Q: What does r2SCAN with HSE06 band edges give for the point defect O_N in orthorhombic Rb₂Pt(CN)₄ (Imma) (8i site, fractional coordinates 0.22, 0.25, 0.97, in equilibrium with the competing phases the host would decompose into)?
A: The E_form at the VBM (q = +1) is -0.23 eV, the E_form at the VBM (q = 0) is 2.24 eV and the E_form at the VBM (q = -1) is 5.73 eV.

Task: estimate the r2SCAN+rVV10 with HSE06 band edges result for the point defect Ba_In in tetragonal Ba₃InSe₄Br (I4/mcm) (in the growth limit that most favours this defect).
Answer: E_form at the VBM (q = +3) 1.72 eV, E_form at the VBM (q = +2) 2.42 eV, E_form at the VBM (q = +1) 2.67 eV, E_form at the VBM (q = 0) 3.30 eV and E_form at the VBM (q = -1) 4.35 eV

Q: What does r2SCAN with HSE06 band edges give for the point defect Fᵢ in α-CaAlF₅ (C2/c) (in the growth limit that most favours this defect)?
A: The E_form at the VBM (q = +1) is 0.86 eV, the E_form at the VBM (q = 0) is 1.74 eV and the E_form at the VBM (q = -1) is 4.79 eV.

Task: estimate the r2SCAN with HSE06 band edges result for interstitial H in rock-salt MgSe (Fm-3m) (in the growth that favours it most).
Answer: E_form at the VBM (q = +1) 0.68 eV and E_form at the VBM (q = -1) 5.23 eV

Q: What does r2SCAN with HSE06 band edges give for the point defect S_Ga in orthorhombic CaGa₂S₄ (Fddd) (32h site at (0.12, 0.26, 0.75), under the most favorable growth conditions for the defect)?
A: The E_form at the VBM (q = -3) is 9.15 eV.

Q: What does r2SCAN+rVV10 with HSE06 band edges give for the point defect Sn_Sb in Na3As-type Rb₃Sb (in the growth limit that most favours this defect)?
A: The E_form at the VBM (q = +1) is 0.20 eV, the E_form at the VBM (q = 0) is 0.47 eV and the E_form at the VBM (q = -1) is 1.44 eV.

Q: What does r2SCAN+rVV10 with HSE06 band edges give for the point defect Ho_Zn in monoclinic Mg₂ZnTe₃ (Cc) (in the growth limit that most favours this defect)?
A: The E_form at the VBM (q = +1) is -0.17 eV, the E_form at the VBM (q = -1) is 4.47 eV, the E_form at the VBM (q = -2) is 7.70 eV and the E_form at the VBM (q = -3) is 11.09 eV.

Task: estimate the r2SCAN with HSE06 band edges result for the point defect Oᵢ in Ruddlesden-Popper Ba₂ZrO₄ (I4/mmm) (in the growth limit that most favours this defect) (remark: further charges may be stable).
Answer: E_form at the VBM (q = 0) 1.34 eV, E_form at the VBM (q = -1) 4.10 eV and E_form at the VBM (q = -2) 6.27 eV

Task: estimate the r2SCAN with HSE06 band edges result for the point defect F_O in monoclinic Au₂(Se₂O₅)(SeO₃)₂ (C2/c) (Wyckoff position 8f (0.13, 0.05, 0.75), chemical potentials set by the host's decomposition products) (remark: further charges may be stable).
Answer: E_form at the VBM (q = +1) -1.30 eV and E_form at the VBM (q = -1) 3.86 eV

Q: What does r2SCAN with HSE06 band edges give for the point defect S_O in wurtzite BeO (P6₃mc) (in the growth limit that most favours this defect) (remark: further charges may be stable)?
A: The E_form at the VBM (q = +3) is -0.58 eV, the E_form at the VBM (q = +2) is 0.04 eV, the E_form at the VBM (q = +1) is 1.43 eV, the E_form at the VBM (q = 0) is 3.21 eV, the E_form at the VBM (q = -1) is 12.47 eV and the E_form at the VBM (q = -2) is 21.41 eV.

Q: What does r2SCAN+rVV10 with HSE06 band edges give for the point defect V_Se in hexagonal La₃CuSiSe₇ (P6₃) (Wyckoff position 6c at (0.11, 0.58, 0.73), growth conditions giving the defect its lowest formation energy) (remark: further charges may be stable)?
A: The E_form at the VBM (q = +2) is -0.04 eV, the E_form at the VBM (q = +1) is 0.95 eV and the E_form at the VBM (q = 0) is 1.56 eV.

Q: What does r2SCAN with HSE06 band edges give for the point defect N_Te in tetragonal Li₈N₂Te (I4₁md) (in the growth limit that most favours this defect)?
A: The E_form at the VBM (q = +1) is 2.20 eV, the E_form at the VBM (q = 0) is 2.70 eV and the E_form at the VBM (q = -1) is 3.49 eV.

Q: What does r2SCAN with HSE06 band edges give for the point defect V_Nd in monoclinic NdEr₃S₆ (P2₁/m) (in the growth limit that most favours this defect) (remark: further charges may be stable)?
A: The E_form at the VBM (q = +1) is 1.70 eV, the E_form at the VBM (q = -1) is 2.92 eV and the E_form at the VBM (q = -3) is 4.82 eV.

Q: What does r2SCAN with HSE06 band edges give for Sn on In's site in CuAu-ordered InGaP2 (P-4m2) (in the growth that favours it most)?
A: The E_form at the VBM (q = +1) is -0.80 eV, the E_form at the VBM (q = 0) is 0.94 eV and the E_form at the VBM (q = -1) is 3.20 eV.

Q: What does r2SCAN with HSE06 band edges give for Sr on Bi's site in SrBiO2Br (Cmcm) (in the growth that favours it most) (remark: further charges may be stable)?
A: The E_form at the VBM (q = +1) is 1.05 eV, the E_form at the VBM (q = 0) is 0.93 eV and the E_form at the VBM (q = -1) is 2.01 eV.

Q: What does r2SCAN with HSE06 band edges give for the point defect C_As in tetragonal MgGa₂SiAs₄ (I4̄2m) (in the growth limit that most favours this defect) (remark: further charges may be stable)?
A: The E_form at the VBM (q = +1) is 4.07 eV, the E_form at the VBM (q = 0) is 3.16 eV and the E_form at the VBM (q = -1) is 3.25 eV.